Computed values

formula & space group & theory & remark & result \\
\hline
RhK$_{2}$F$_{4}$ & #139 & r2SCAN & - & unit cell volume 235.3 Å³; number of atoms in the cell 14 \\
In2STe2 & I41md & r2SCAN+D3(BJ) & - & cell volume V 797.7 Å³; number of atoms in the cell 20 \\
PdNb$_{2}$Te$_{6}$ & #12 & vdW-DF3-opt2 & - & cell volume 467.3 Å³; number of atoms in the cell 18 \\
hafnium titanate (HfTiO$_{4}$) & #115 & PBEsol & - & unit-cell volume (6 atoms) 61.47 Å³ \\
rocksalt potassium chloride & - & r2SCAN+rVV10 & - & volume of the conventional unit cell (Z = 4) 242.4 Å³ \\
rhombohedral CsGeBr3 & R3m & BEEF-vdW & - & cell volume V (hexagonal axes) 607.2 Å³; number of atoms in the cell 15 \\
In$_{6}$Te$_{2}$SeS$_{3}$ & #8 & r2SCAN+D4 & - & cell volume 729.3 Å³; number of atoms in the cell 24 \\
alpha-CsReO4 & I41/amd & PBEsol & - & volume of the unit cell (Z = 4) 507.8 Å³ \\
ScRh2P & Pnma & PBE & - & unit cell volume 241.3 Å³; number of formula units Z 4 \\
Zn$_{3}$Mg$_{3}$GeS$_{8}$ & #12 & SevenNet-0 (machine-learned potential) & - & unit cell volume 548.8 Å³; number of atoms in the cell 30 \\
GeSi$_{3}$ & #156 & MACE-MPA-0 (machine-learned potential) & - & volume of the conventional unit cell 84.78 Å³; number of formula units Z 1 \\
Li$_{4}$Ge$_{7}$O$_{16}$ & #166 & PBEsol & - & volume of the unit cell (hexagonal axes, 81 atoms) 818.9 Å³; volume per atom 10.11 Å³ \\
Zn$_{2}$PtPd$_{3}$Sc$_{4}$ & #8 & PBEsol & - & unit-cell volume (Z = 2) 352.0 Å³ \\
CsCl-type ZnY & - & PET-OMAD-S (machine-learned potential) & - & unit-cell volume 43.65 Å³; number of formula units Z 1; volume per atom 21.83 Å³ \\
L12 Rh$_{3}$Ti & - & MS2 & - & unit cell volume (4 atoms) 55.28 Å³ \\
Ag$_{2}$ReCl$_{6}$ & #148 & rVV10 & not the ground state & volume of the conventional unit cell (hexagonal axes) 630.2 Å³; number of atoms in the cell 27 \\